crystal, space group, functional, result
La12Si6Bi, "Im-3, cubic", r²SCAN, ⟨V_Bader⟩(La) 29.7 Å3; ⟨V_Bader⟩(Si) 28.9 Å3; ⟨V_Bader⟩(Bi) 48.7 Å3
BaAgP, P213, r2SCAN+rVV10, ⟨V_Bader⟩(Ba) 28.2 Å3; ⟨V_Bader⟩(Ag) 24.6 Å3; ⟨V_Bader⟩(P) 26.7 Å3
C12H9CdN3O4, P-1, r2SCAN+rVV10, ⟨V_Bader⟩(Cd) 15.6 Å3; ⟨V_Bader⟩(C) 9.2 Å3; ⟨V_Bader⟩(O) 15.9 Å3; ⟨V_Bader⟩(N) 12.0 Å3; ⟨V_Bader⟩(H) 6.1 Å3
magnesium indium nitride (Mg6In2N), "Fm-3m, cubic", r²SCAN, ⟨V_Bader⟩(Mg) 7.8 Å3; ⟨V_Bader⟩(In) 51.9 Å3; ⟨V_Bader⟩(N) 21.5 Å3